First-principles data

compound	symmetry	case	method	energy of the minimum direct gap above E_g in r²SCAN-based G₀W₀ [eV]
LaCdGaTiO6	Pc, monoclinic	start: r²SCAN	G0W0 from r2SCAN	0.06